First-principles data

We ran r²SCAN+rVV10 on CdKCsO2 (C2/m, monoclinic) and found that its unit cell volume is 424.0 Å³, its number of formula units Z is 4 and its volume per atom is 21.20 Å³. When Al2In2NP3 (Amm2, orthorhombic) is calculated with PET-MAD-S 1.6 (machine-learned potential), the unit cell volume is 321.4 Å³, the number of atoms in the cell is 16 and the volume per atom is 20.09 Å³.